r²SCAN predicts that strontium titanium oxide (SrTi2O5) (Cmcm) has a r.m.s. amplitude of vibration of oxygen parallel to the a axis at 298 K of 0.089 Å, a root-mean-square displacement of oxygen atoms along b at 298 K of 0.088 Å and an rms thermal displacement of O atoms parallel to c at 298 K of 0.089 Å.

r²SCAN predicts that strontium iridium phosphide (SrIr2P2) (P3_221) has a magnetic moment of 0.00 Bohr magnetons per atom.

r2SCAN + spin-orbit coupling predicts that holes in CaAs2 (P21/m) (remark: The undoped crystal's own electrons and holes change the coefficient by 10 μV/K or more up to 10¹⁹ per cm³ at 300 K, up to 10¹⁹ at 600 K and up to 10²⁰ at 900 K, and the second set's often at heavier doping and lower temperature too. Those values, of which some even have their sign reversed, hang on the overlap, and on giving electrons and holes the same relaxation time. r2SCAN can close a real gap) has a maximum power factor per unit relaxation time (PF/τ) at 600 K of 21 ×10¹⁰ W/(m K² s) and a maximum power factor per unit relaxation time (PF/τ) at 900 K of 34 ×10¹⁰ W/(m K² s).

r²SCAN predicts that scandium aluminate (R3m) has a magnetic moment of 0.00 Bohr magnetons per atom.

HSE predicts that yttrium bismuth iridium oxide (Y2BiIrO8) (Cmmm) has a maximum magnitude of the atomic-sphere moment μ(Ir) of 0.88 μ_B and a maximum magnitude of the atomic-sphere moment μ(O) of 0.22 μ_B.

HSE predicts that potassium scandium indium oxide (K3Sc2InO6) (C2/m) has a calculated energy band gap of 5.17 eV.

r2SCAN+U gives the (10-11) surface of BaMn2F6 (P-31m) (ending in F over F and Mn) a specific surface energy of 0.43 J/m².

r²SCAN predicts that barium bismuth ruthenium oxide (Ba2BiRuO6) (Fm-3m) has an electron DOS effective mass of 3.8 m_0, an effective DOS N_c (T = 300 K) of 1.8e+20 per cm³, a ΔE to next CB (same spin) of 0.05 eV, a m_h* of 0.25 m_0, an effective hole mass for density of states calculations of 0.53 m_0 and an effective density of states at the valence band edge at 300 K of 9.6e+18 per cm³.

r2SCAN + spin-orbit coupling predicts that intermetallic NiPd2Au (P4/mmm) has a Ni orbital moment for magnetization along the c axis of 0.098 μ_B, a Pd orbital moment for magnetization along the c axis of 0.005 μ_B, a Ni orbital magnetic moment (spin quantization axis along b) of 0.080 μ_B and a Pd orbital magnetic moment (spin quantization axis along b) of 0.005 μ_B.

r2SCAN+U gives La3Cu2O7 (Cmcm) a shear modulus of elasticity of 66 GPa and a modulus of elasticity in tension of 172 GPa.

r2SCANh gives rubidium carbonate (P2_1/c) a formation energy per atom of -1.89 eV per atom. Measurements on it find a formation enthalpy of -1136 kJ/mol, or -1.9623 eV/atom (298 K).

HSE gives Na3SbO3 (I-43m) a high-frequency dielectric constant of 3.10, an optical index n of 1.76, a birefringence of 0.000, a sub-gap reflectivity R of 0.076 and an α_e of 10.4 Å³ per formula unit.

GGA-PBEsol predicts that intermetallic Mg2LaCu2 (I4/mmm) has a lowest zone-centre optic mode frequency (negative when imaginary) of 101.2 cm^-1, a basal-plane resistivity due to electron-phonon scattering at 300 K of 16.51 μΩ cm, a phonon resistivity ρ_ph parallel to c at T = 300 K of 16.66 μΩ cm, an electron-phonon interaction constant lambda of 0.402 and an electron MFP at 300 K of 6.660 nm.

r2SCAN+rVV10 shifted to the HSE06 gap predicts that rubidium potassium uranium selenide (Rb3KU2Se6) (C2/m) has a n(0) of 2.13, a high-frequency dielectric constant of 4.53, a refractive index at 589 nm of 2.24, a long-wavelength birefringence of 0.164, a Δn at 589 nm of 0.237 and a photon energy hν at the 1 per micron onset of direct absorption of 2.55 eV.

a learned potential predicts that a-Al0.53Si0.47O1.2N0.36 has a ρ of 2.745 g/cm³, a number density of 81.768 atoms/nm³ and a cation coordination number (average) of 4.168.

evGW0 from r2SCAN gives lithium aluminum fluoride (Li2AlF5) (Cmcm) an E_g^dir (evGW₀) of 13.79 eV.

r2SCAN+U+rVV10 gives potassium strontium iron bromide (KSrFeBr5) (C2/c) a nearest-neighbour Fe–Br distance of 2.46 Å, a nearest-neighbour Sr–Br distance of 2.92 Å and a nearest-neighbour K–Br distance of 3.18 Å.

derived from HSE06, and from the study of self-trapping (r2SCAN+rVV10, with the carrier's self-interaction removed) predicts that strontium calcium vanadium oxide (Sr2Ca3V3O13) (P-1) has a calculated band-gap energy reduced by the depth of the small hole polaron level of 1.61 eV.

r2SCAN+rVV10 predicts that potassium praseodymium dysprosium telluride (K3PrDy2Te6) (C2/m) has an electron m* (∥ b) of 0.42 m_0, a m_e* along a of 0.42 m_0 and an out-of-plane (⊥ ab) electron effective mass m* of 0.73 m_0.

r2SCAN+U predicts that BaCrP2O7 (P-1) has a c_v at 298 K of 0.504 kJ/(kg K).

r2SCAN+D3(BJ) predicts that C7H7NO3S (P-1) (remark: doubtful) has an electron band mass of 2.73 m_0.

r²SCAN gives AuNb4C2Sb (P-6m2) an elastic modulus c11 of 291 GPa, an elastic modulus c12 of 87.2 GPa, an elastic modulus c13 of 161 GPa, an elastic modulus c33 of 306 GPa and an elastic modulus c44 of 91.6 GPa.

r2SCAN+rVV10 predicts that Ga4SbAs3 (P-43m) has an elastic modulus c11 of 109 GPa, an elastic modulus c12 of 48.4 GPa and an elastic modulus c44 of 55.1 GPa.

r2SCAN+rVV10 predicts that tetragonal Co2B(101) deposited on fcc Ag(111) has an interface separation energy of 2.66 J/m², a shortest distance across the interface of 2.32 Å and a contact potential difference Φ(Co2B) − Φ(Ag) of 0.0128 eV.